Calculated properties

With SevenNet-0 (machine-learned potential), we obtain for MgLaPdAg in R3m, rhombohedral an atomic volume of 23.1 Å3/atom.

Calculations on In4AlP3Sb2 in Imm2 with DFT-r2SCAN yield an atomic volume of 28.1 Å3/atom.

Calculations on KCaTi₂O₆ in P4/mmm, tetragonal with SevenNet-0 (machine-learned potential) yield an atomic volume of 12.1 Å3/atom.

With DFT-r2SCAN, we obtain for Mg2Pd3Hg in Cmmm an atomic volume of 16.3 Å3/atom.

With SG4, we obtain for CdHg₃Zn₃Te₇ in R3m, rhombohedral ((0001)-plane biaxial strain: -2.4%) an atomic volume of 30.6 Å3/atom.

Calculations on Ni₃Rh₃Ir₂ in C2/m, monoclinic with DFT-r2SCAN yield an atomic volume of 12.8 Å3/atom.

Calculations on Cu₂Ag₅Zn₄ in C2/m, monoclinic with DFT-r2SCAN yield an atomic volume of 15.0 Å3/atom.

With DFT-r2SCAN, we obtain for Li₃PmY₂S₆ in C2/m, monoclinic an atomic volume of 20.9 Å3/atom.

Calculations on Zr₂S₃Cl in R-3m, rhombohedral with DFT-r2SCAN yield an atomic volume of 23.4 Å3/atom.

With DFT-r2SCAN, we obtain for EuRh2Ga8 in Pbam an atomic volume of 17.2 Å3/atom.

With DFT-r2SCAN, we obtain for Zr₄CoSi₄ in C2/m, monoclinic an atomic volume of 16.6 Å3/atom.

Calculations on pyrochlore lanthanum hafnate in Fd-3m, cubic with DFT-r2SCAN yield an atomic volume of 14.2 Å3/atom.

Calculations on Na2AlGaS4 in I-42m with vdW-DF-C09 yield an atomic volume of 19.4 Å3/atom.

Calculations on Fe₂CoAl₂B₂ in Cmmm, orthorhombic with DFT-r2SCAN yield an atomic volume of 9.8 Å3/atom.

Calculations on PuHF in P4/nmm, tetragonal with DFT-r2SCAN yield an atomic volume of 14.6 Å3/atom.

Calculations on Ca₇H₁₂I₂ in P-6, hexagonal with DFT-r2SCAN yield an atomic volume of 14.6 Å3/atom.